Simulation summary

Formula	Space group	Theory	Result
Ra2BiI	R-3m	r2SCAN+rVV10	average QTAIM atomic volume of Ra 37.4 Å³; average QTAIM atomic volume of Bi 65.6 Å³; average QTAIM atomic volume of I 60.6 Å³
HfCuSi	P4/nmm	r²SCAN	average QTAIM atomic volume of Hf 14.7 Å³; average QTAIM atomic volume of Cu 12.5 Å³; average QTAIM atomic volume of Si 18.2 Å³
Nb2Fe5SiB2	P4/mbm	r²SCAN	average QTAIM atomic volume of Nb 11.9 Å³; average QTAIM atomic volume of Fe 10.7 Å³; average QTAIM atomic volume of Si 11.8 Å³; average QTAIM atomic volume of B 7.9 Å³
Rh3Ir	P4/mmm	r²SCAN	average QTAIM atomic volume of Rh 13.5 Å³; average QTAIM atomic volume of Ir 14.7 Å³
SrAuZn2In	Imm2	r²SCAN	average QTAIM atomic volume of Sr 19.6 Å³; average QTAIM atomic volume of Au 29.4 Å³; average QTAIM atomic volume of Zn 19.6 Å³; average QTAIM atomic volume of In 23.8 Å³
PrRuSn	Pnma	r²SCAN	average QTAIM atomic volume of Pr 21.4 Å³; average QTAIM atomic volume of Ru 23.4 Å³; average QTAIM atomic volume of Sn 24.0 Å³
Zr2GeSi	P21/m	r²SCAN	average QTAIM atomic volume of Zr 15.3 Å³; average QTAIM atomic volume of Ge 21.7 Å³; average QTAIM atomic volume of Si 20.6 Å³
K2LiInMo3O12	P21	r²SCAN	average QTAIM atomic volume of K 20.0 Å³; average QTAIM atomic volume of Li 3.3 Å³; average QTAIM atomic volume of In 11.4 Å³; average QTAIM atomic volume of Mo 11.0 Å³; average QTAIM atomic volume of O 17.8 Å³
C14H36Cd2Cl8N6	P-1	r2SCAN+rVV10	average QTAIM atomic volume of N 9.8 Å³; average QTAIM atomic volume of H 5.3 Å³; average QTAIM atomic volume of Cd 19.5 Å³; average QTAIM atomic volume of C 7.6 Å³; average QTAIM atomic volume of Cl 33.2 Å³
C5H7AgO2	P21/c	r2SCAN+rVV10	average QTAIM atomic volume of Ag 18.9 Å³; average QTAIM atomic volume of H 6.0 Å³; average QTAIM atomic volume of C 8.5 Å³; average QTAIM atomic volume of O 13.5 Å³
Bi2Sn3Te6	R3m	r2SCAN+rVV10	average QTAIM atomic volume of Bi 27.8 Å³; average QTAIM atomic volume of Sn 27.2 Å³; average QTAIM atomic volume of Te 38.8 Å³
Sc11Rh4Ga9	Cmmm	r²SCAN	average QTAIM atomic volume of Sc 11.7 Å³; average QTAIM atomic volume of Rh 22.7 Å³; average QTAIM atomic volume of Ga 24.2 Å³
Mg2Al3MoS8	R-3m	r²SCAN	average QTAIM atomic volume of Mg 6.4 Å³; average QTAIM atomic volume of Al 4.8 Å³; average QTAIM atomic volume of Mo 14.5 Å³; average QTAIM atomic volume of S 28.5 Å³
C10H8Cl2F4Hg2O2	P-1	r2SCAN+rVV10	average QTAIM atomic volume of Hg 24.9 Å³; average QTAIM atomic volume of H 6.3 Å³; average QTAIM atomic volume of C 8.8 Å³; average QTAIM atomic volume of O 14.2 Å³; average QTAIM atomic volume of Cl 30.7 Å³; average QTAIM atomic volume of F 15.3 Å³
tetragonal CoSe	P4/nmm	r2SCAN+rVV10	average QTAIM atomic volume of Co 11.8 Å³; average QTAIM atomic volume of Se 24.9 Å³
AgGaAl2	C2/c	r²SCAN	average QTAIM atomic volume of Ag 20.7 Å³; average QTAIM atomic volume of Ga 19.2 Å³; average QTAIM atomic volume of Al 13.2 Å³
Ag6Zn2In	C2/c	r²SCAN	average QTAIM atomic volume of Ag 18.1 Å³; average QTAIM atomic volume of Zn 13.8 Å³; average QTAIM atomic volume of In 18.7 Å³
Hf2Co2PdAl5	P4/mbm	r²SCAN	average QTAIM atomic volume of Hf 14.6 Å³; average QTAIM atomic volume of Co 23.1 Å³; average QTAIM atomic volume of Pd 22.7 Å³; average QTAIM atomic volume of Al 10.6 Å³
LiCaUF8	I-4	r2SCAN+U	average QTAIM atomic volume of Li 3.2 Å³; average QTAIM atomic volume of Ca 11.4 Å³; average QTAIM atomic volume of U 13.9 Å³; average QTAIM atomic volume of F 15.0 Å³
KC3O5N4H	P-1	r²SCAN	average QTAIM atomic volume of K 19.9 Å³; average QTAIM atomic volume of C 7.0 Å³; average QTAIM atomic volume of O 15.4 Å³; average QTAIM atomic volume of N 11.4 Å³; average QTAIM atomic volume of H 5.9 Å³
BaBiAlS4	P21/m	r2SCAN+rVV10	average QTAIM atomic volume of Ba 27.1 Å³; average QTAIM atomic volume of Bi 22.2 Å³; average QTAIM atomic volume of Al 4.8 Å³; average QTAIM atomic volume of S 31.4 Å³
NaGaHfBr6	P-31c	r2SCAN+rVV10	average QTAIM atomic volume of Na 9.3 Å³; average QTAIM atomic volume of Ga 23.9 Å³; average QTAIM atomic volume of Hf 12.6 Å³; average QTAIM atomic volume of Br 38.8 Å³
Y3RhIr2Zn2In	Amm2	r²SCAN	average QTAIM atomic volume of Y 14.9 Å³; average QTAIM atomic volume of Rh 22.7 Å³; average QTAIM atomic volume of Ir 28.2 Å³; average QTAIM atomic volume of Zn 16.3 Å³; average QTAIM atomic volume of In 20.4 Å³
Ca2Au2AsP	P-6m2	r²SCAN	average QTAIM atomic volume of Ca 13.6 Å³; average QTAIM atomic volume of Au 26.3 Å³; average QTAIM atomic volume of As 25.3 Å³; average QTAIM atomic volume of P 24.5 Å³
Pd3Pt3Al2	Pmmm	r²SCAN	average QTAIM atomic volume of Pd 15.8 Å³; average QTAIM atomic volume of Pt 19.1 Å³; average QTAIM atomic volume of Al 6.0 Å³
CsK5O	C2/c	r²SCAN	average QTAIM atomic volume of Cs 57.0 Å³; average QTAIM atomic volume of K 65.8 Å³; average QTAIM atomic volume of O 23.5 Å³
Sc2GaAl3	Fmmm	r²SCAN	average QTAIM atomic volume of Sc 12.2 Å³; average QTAIM atomic volume of Ga 26.5 Å³; average QTAIM atomic volume of Al 19.0 Å³
MgZn2TeO6	C2/c	r²SCAN	average QTAIM atomic volume of Mg 4.9 Å³; average QTAIM atomic volume of Zn 11.3 Å³; average QTAIM atomic volume of Te 8.7 Å³; average QTAIM atomic volume of O 14.8 Å³
PtSn3S8	R-3m	r2SCAN+rVV10	average QTAIM atomic volume of Pt 15.7 Å³; average QTAIM atomic volume of Sn 14.4 Å³; average QTAIM atomic volume of S 26.3 Å³
Rb2PbSnCl6	P21/c	r2SCAN+rVV10	average QTAIM atomic volume of Rb 28.6 Å³; average QTAIM atomic volume of Pb 23.8 Å³; average QTAIM atomic volume of Sn 21.7 Å³; average QTAIM atomic volume of Cl 35.4 Å³
Zr3SnB	Cmcm	r²SCAN	average QTAIM atomic volume of Zr 16.7 Å³; average QTAIM atomic volume of Sn 31.5 Å³; average QTAIM atomic volume of B 17.7 Å³
BaMgIn	Pnma	r²SCAN	average QTAIM atomic volume of Ba 31.9 Å³; average QTAIM atomic volume of Mg 13.9 Å³; average QTAIM atomic volume of In 54.6 Å³